Calculated properties

We ran rev-vdW-DF2 on thorium nitride bromide (ThNBr) (P4/nmm, #129) and found that its net spin moment is 0.00 μB/atom.
We ran r²SCAN+rVV10 on Li6SiAs (P4/mmm, #123) and found that its net spin moment is 0.00 μB/atom.
We ran r²SCAN on Rh2ZnIn (Fm-3m) and found that its net spin moment is 0.00 μB/atom.
When Na3CO2I3 (R-3c) is calculated with PBE, the net spin moment is 0.00 μB/atom.
We ran r²SCAN+rVV10 on La4AsP3 (Pm-3m, #221) and found that its net spin moment is 0.00 μB/atom.
We ran r²SCAN+U on AgMnF6 (P4/m, #83) (remark: the magnetic order is undecided) and found that its net spin moment is 0.39 μB/atom.
When Mn2I3Cl (C2, #5) is calculated with r²SCAN+U+rVV10, the net spin moment is 0.00 μB/atom.
When BeSi2As2 (I-4m2, #119) is calculated with r²SCAN, the net spin moment is 0.00 μB/atom.
We ran r²SCAN on Ti36Al20N21 (P3m1, #156) and found that its net spin moment is 0.00 μB/atom.
When Ca3Y5Cu2Zn2 (Pm, #6) is calculated with r²SCAN, the net spin moment is 0.00 μB/atom.
We ran r²SCAN+rVV10 on SrAg2As2 (I4/mmm) and found that its net spin moment is 0.00 μB/atom.
When cesium hexafluorohafnate (Cs2HfF6) (P-3m1, #164) is calculated with r²SCAN+rVV10, the net spin moment is 0.00 μB/atom.
When K2NaAlAs2 (Ibam, #72) is calculated with HSEsol, the net spin moment is 0.00 μB/atom.
We ran PBEsol on ZrHgZn (P63/mmc, #194) and found that its net spin moment is 0.00 μB/atom.
We ran r²SCAN on CsVI3 (P63/mmc) and found that its net spin moment is 0.00 μB/atom.
We ran r²SCAN on CaLa2Ni2 (R-3m, #166) and found that its net spin moment is 0.09 μB/atom.
When double perovskite Cs2TlAgBr6 is calculated with optB86b-vdW, the net spin moment is 0.00 μB/atom.
We ran r²SCAN+rVV10 on Cs2Nb3O5Cl7 (C2/c, #15) and found that its net spin moment is 0.00 μB/atom.
We ran r²SCAN+rVV10 on Si3H(NH2)NCl7 (P1) and found that its net spin moment is 0.00 μB/atom.
We ran HSE06 on zinc hexafluorogermanate (ZnGeF6) (Pnn2, #34) and found that its net spin moment is 0.00 μB/atom.
We ran r²SCAN on ScCoIn2 (Cmcm, #63) and found that its net spin moment is 0.00 μB/atom.
When Ca2AlTaO6 (P21/c, #14) is calculated with HSE06, the net spin moment is 0.00 μB/atom.
We ran r²SCAN on C15 ScIr2 (Fd-3m, #227) and found that its net spin moment is 0.00 μB/atom.
When KNi2Se2 (I4/mmm) is calculated with PBEsol, the net spin moment is 0.00 μB/atom.